* Cu2NiTe4Zn (space group I-42m, no. 121): r2SCAN+rVV10 energy above hull 115 meV/atom, cohesive energy 3.24 eV/atom, states at Fermi level 0.65 per eV per atom, unenhanced Sommerfeld coefficient 12.16 mJ/(mol K²), density 6.32 g/cm³, formation energy with spin-orbit coupling -0.131 eV/atom
* MnRh2Si (space group P4/mmm, no. 123): r2SCAN energy above hull 78 meV/atom, cohesive energy 5.36 eV/atom, states at Fermi level 0.34 per eV per atom, unenhanced Sommerfeld coefficient 3.16 mJ/(mol K²), density 9.05 g/cm³